DFT results

compound	space group	case	functional	remark	result
Sn2GePb5	Pm	(001)-plane biaxial strain: +3%	r2SCAN	-	density of states within about 0.2 eV of the Fermi level 0.224 states/eV per atom; mean in-plane stress, positive in tension 1.813 GPa
Al3Fe4	I4/mmm	+3% [001] uniaxial strain	r2SCAN	-	density of states within about 0.2 eV of the Fermi level 0.462 states/eV per atom; spin polarisation near the Fermi level -22.25 %; largest spin moment on one atom 2.653 μB; energy relative to the unstrained cell 4.094 meV/atom; uniaxial stress, positive in tension 3.313 GPa
CSi4	I-4m2	-	HSE06	-	density of states within about 0.2 eV of the Fermi level 0.034 states/eV per atom
Al2HfSc4 (0001) surface	R-3m	21.8 Å thick layer	r2SCAN	-	density of states within about 0.2 eV of the Fermi level 1.075 states/eV per atom
AlGaAu2Ca	-	(100) slab, ~8 Å thick, outermost Al replaced by Mg	HSEsol+SOC	-	density of states within about 0.2 eV of the Fermi level 0.449 states/eV per atom
TaPd2Cu	I4/mmm	-	PBEsol	-	density of states within about 0.2 eV of the Fermi level 0.504 states/eV per atom; mean Fermi velocity 2.812 10⁵ m/s; shear modulus (Hill average) 81.03 GPa; Young's modulus (Hill average) 217.1 GPa; elastic constant C11 274.9 GPa; elastic constant C12 217.2 GPa
Mg2HfZrRh4	P4/mmm	-	HSE06	-	density of states within about 0.2 eV of the Fermi level 0.165 states/eV per atom
Ag7Pd2 (10-10) surface	P-31m	4.3 Å thick layer	HSE06	doubtful	density of states within about 0.2 eV of the Fermi level 0.194 states/eV per atom
RhTi2 (110) surface	I4/mmm	10.7 Å thick layer	LDA	-	density of states within about 0.2 eV of the Fermi level 1.135 states/eV per atom
B2 MnNi	-	-	SCAN+rVV10	-	density of states within about 0.2 eV of the Fermi level 0.534 states/eV per atom; mean Fermi velocity 4.093 10⁵ m/s; spin polarisation near the Fermi level -40.26 %; largest spin moment on one atom 3.827 μB
Ge3Si2C	P3m1	-	HSE06	-	density of states within about 0.2 eV of the Fermi level 0.043 states/eV per atom; shear modulus (Hill average) 66.72 GPa; Young's modulus (Hill average) 163.2 GPa; elastic constant C11 181.2 GPa; elastic constant C12 55.37 GPa; elastic constant C13 43.43 GPa
Bi4PdRh (101) surface	P4/mmm	7.7 Å thick layer	HSE06	-	density of states within about 0.2 eV of the Fermi level 0.421 states/eV per atom
LiCo5	P4/mmm	-	HSE06	-	density of states within about 0.2 eV of the Fermi level 0.475 states/eV per atom; spin polarisation near the Fermi level -56.61 %; largest spin moment on one atom 2.066 μB
Co4Ni3Cu	P2/m	-	optPBE-vdW	-	density of states within about 0.2 eV of the Fermi level 1.065 states/eV per atom; spin polarisation near the Fermi level -70.60 %; largest spin moment on one atom 1.664 μB
TaLaSi3 (11-20) surface	P63/mmc	9.3 Å thick layer	HSE06	-	density of states within about 0.2 eV of the Fermi level 0.528 states/eV per atom
niobium subcarbide (Nb2C)	P-3m1	(10-10)-plane biaxial strain: +1.6%	HSE06	-	density of states within about 0.2 eV of the Fermi level 0.212 states/eV per atom; mean Fermi velocity 3.809 10⁵ m/s; energy relative to the unstrained cell 8.401 meV/atom; mean in-plane stress, positive in tension 6.721 GPa
trigonal barium silicide	-	external pressure of 1 GPa	HSE03	-	density of states within about 0.2 eV of the Fermi level 0.225 states/eV per atom; mean Fermi velocity 6.193 10⁵ m/s
InBSb2	P-4m2	+0.8% [001] uniaxial strain	r2SCAN	-	density of states within about 0.2 eV of the Fermi level 0.083 states/eV per atom; energy relative to the unstrained cell 0.481 meV/atom; uniaxial stress, positive in tension 0.717 GPa
SnPd2Ca (10-10) surface	P63/mmc	7.9 Å thick layer	HSE12	-	density of states within about 0.2 eV of the Fermi level 0.325 states/eV per atom
Ni2RhNb	P4/mmm	-	r2SCAN	-	density of states within about 0.2 eV of the Fermi level 0.427 states/eV per atom; mean Fermi velocity 2.550 10⁵ m/s; shear modulus (Hill average) 117.0 GPa; Young's modulus (Hill average) 302.3 GPa; elastic constant C11 365.7 GPa; elastic constant C12 201.1 GPa
MnSrAs	P4/nmm	-	rVV10	not the ground state	density of states within about 0.2 eV of the Fermi level 0.658 states/eV per atom; spin polarisation near the Fermi level -40.83 %; shear modulus (Hill average) 24.45 GPa; Young's modulus (Hill average) 60.72 GPa; elastic constant C11 95.65 GPa; elastic constant C12 33.85 GPa
Zr3Sc	P4/mmm	in the YZr3 lattice	PBEsol	-	density of states within about 0.2 eV of the Fermi level 1.556 states/eV per atom; mean Fermi velocity 2.255 10⁵ m/s; Drude plasma energy (mean over directions) 3.571 eV; Drude plasma energy (in the basal plane) 3.661 eV; Drude plasma energy (along c) 3.382 eV; resistivity times mean free path, ρλ (mean over directions) 11.69 10⁻¹⁶ Ω m²
Cd2CaGeSi	I4mm	-	BLYP	-	density of states within about 0.2 eV of the Fermi level 0.419 states/eV per atom
AgPdN2	P63/mmc	-	r2SCAN	-	density of states within about 0.2 eV of the Fermi level 0.831 states/eV per atom